Simulation summary

compound & symmetry & functional & result \\
\hline
trigonal CaHfBr$_6$ & P$\bar{3}$1m & r²SCAN+rVV10 & quadrupole coupling size (Hf) 295 MHz; highest NQR line (Hf) 63.2 MHz; field gradient Vzz (Br) 14.1 ×10²¹ V/m²; field gradient's asymmetry (Br) 0.93; quadrupole coupling size (Br) 105 MHz; highest NQR line (Br) 59.7 MHz \\
monoclinic Sr$_3$Ti$_2$MoO$_9$ & C2/m & r²SCAN+U & quadrupole coupling size (Mo) 5.17 MHz; highest NQR line (Mo) 1.55 MHz \\
RbLa2C6O6N6Cl & P63/m & r2SCAN & quadrupole coupling size (O) 7.23 MHz; highest NQR line (O) 1.96 MHz; field gradient Vzz (N) 5.21 ×10²¹ V/m²; field gradient's asymmetry (N) 0.95; quadrupole coupling size (N) 2.58 MHz; highest NQR line (N) 2.54 MHz \\
tetragonal MnHfN$_2$ & I4$_1$/amd & r2SCAN & quadrupole coupling size (Hf) 502 MHz; highest NQR line (Hf) 108 MHz; field gradient Vzz (N) 2.73 ×10²¹ V/m²; field gradient's asymmetry (N) 0.80; quadrupole coupling size (N) 1.35 MHz; highest NQR line (N) 1.28 MHz \\
MnCuAl & P4/nmm & r2SCAN & quadrupole coupling size (Cu) 1.83 MHz; highest NQR line (Cu) 0.914 MHz; field gradient Vzz (Al) -0.35 ×10²¹ V/m²; field gradient's asymmetry (Al) 0.00; quadrupole coupling size (Al) 1.25 MHz; highest NQR line (Al) 0.374 MHz \\
orthorhombic cobalt digermanide (CoGe$_2$) & Pnnm & r2SCAN & quadrupole coupling size (Ge) 81.7 MHz; highest NQR line (Ge) 13.2 MHz \\
Sc2NiPt3 & Cmmm & r2SCAN & quadrupole coupling size (Ni) 5.20 MHz; highest NQR line (Ni) 2.82 MHz \\
tetragonal Nb$_2$PdAu & P4/mmm & r2SCAN & quadrupole coupling size (Pd) 63.4 MHz; highest NQR line (Pd) 19.0 MHz \\